DFT results

Formula  Space group  Theory  CV at 50 K [J/(mol K)]  CV at 100 K [J/(mol K)]  CV at 200 K [J/(mol K)]  CV at 298 K [J/(mol K)]  CV at 600 K [J/(mol K)]  CV at 1000 K [J/(mol K)]
AsRuTe  P21/c  DFT-r2SCAN  14.7  42.3  63.6  69.3  73.5  74.4
kyawthuite (bismuth antimonate) (BiSbO4)  -  DFT-r2SCAN  21.0  50.4  92.4  114.6  138.6  145.2